First-principles data

amorphous Hf64Al29Zr7 oxide | r²SCAN+rVV10 (remark: a learned potential made the glass; this method failed its lab check; its conductivities tend to be low) | κ_AF at 100 K: 0.393 W/mK | κ_AF at 150 K: 0.564 W/mK | κ_AF at 200 K: 0.698 W/mK | κ_AF at 250 K: 0.799 W/mK | κ_AF at 400 K: 0.966 W/mK | κ_AF at 500 K: 1.02 W/mK